W2IrGaY2O12 (space group Pc, no. 7) was studied in DFT-r2SCAN, where its magnetic moment equals 0.00 μB/formula unit.
Within DFT-PBEsol, GaFe8N4 (space group I4/m, no. 87) (remark: another spin order may be lower) is found to have a magnetic moment of 5.66 μB/formula unit.
BaMn2HfO6 (space group R3) was studied in DFT-r2SCAN (remark: another spin order may be lower), where its magnetic moment equals 2.0 μB/formula unit.
Within r2SCAN+rVV10, Au2ICl (space group Cmm2, no. 35) is found to have a magnetic moment of 0.00 μB/formula unit.
Within DFT-r2SCAN, Ni6Eu3Si2 (space group Im-3m, no. 229) is found to have a magnetic moment of 0.00 μB/formula unit.
scheelite-type MoEuO4 was studied in mTASK, where its magnetic moment equals 7.00 μB/formula unit.
Within r2SCAN+rVV10, Sb3Te2S2 (space group C2/m, no. 12) is found to have a magnetic moment of 0.00 μB/formula unit.
CrMn4SbO8 (space group C2, no. 5) was studied in PBE+U, where its magnetic moment equals 0.00 μB/formula unit.
Within r2SCAN+rVV10, CaCs2Cl4 (space group Cmcm, no. 63) is found to have a magnetic moment of 0.00 μB/formula unit.
Within DFT-r2SCAN, K2Ag2F5 (space group Pmn21) (remark: the magnetic order is undecided) is found to have a magnetic moment of 0.26 μB/formula unit.
Within r2SCAN+rVV10, SrPd2Zn2 (space group I4/mmm) is found to have a magnetic moment of 0.00 μB/formula unit.
Within DFT-r2SCAN, Rb2HgAcF8 (space group P-1) is found to have a magnetic moment of 1.00 μB/formula unit.
Os2Mg3O8 (space group C2/m, no. 12) was studied in DFT-r2SCAN, where its magnetic moment equals 0.00 μB/formula unit.
Ti5Co (space group P4/mmm) was studied in DFT-HSE06, where its magnetic moment equals 0.02 μB/formula unit.
Within DFT-r2SCAN, CaMnO4 (space group I41/amd) is found to have a magnetic moment of 1.00 μB/formula unit.
Within r2SCAN+U, Fe2SbO6 (space group C2, no. 5) is found to have a magnetic moment of 1.00 μB/formula unit.
PuRbCO5 (space group P6_3/mmc, no. 194) was studied in HISS (remark: another spin order may be lower), where its magnetic moment equals 3.00 μB/formula unit.
Within optB88-vdW, Mn5Si (space group Cmmm, no. 65) is found to have a magnetic moment of 2.99 μB/formula unit.
Within DFT-r2SCAN, Nb7SrO9 (space group P4/mmm, no. 123) is found to have a magnetic moment of 0.00 μB/formula unit.
Sc5Co4Ga (space group P4/mmm) was studied in rev-vdW-DF2 (remark: doubtful; other calculations of this phase find no net moment), where its magnetic moment equals 0.82 μB/formula unit.
HoAuSn (space group F-43m) was studied in DFT-PBEsol (remark: other calculations of this phase find no net moment), where its magnetic moment equals 3.70 μB/formula unit.
V3LaO9 (space group C222_1, no. 20) was studied in HSEsol, where its magnetic moment equals 0.00 μB/formula unit.
Fe2Hf (space group Fd-3m, no. 227) was studied in r2SCAN+SOC, where its magnetic moment equals 3.50 μB/formula unit.
Within DFT-r2SCAN, HgCu2SiTe2S2 (space group C2, no. 5) is found to have a magnetic moment of 0.00 μB/formula unit.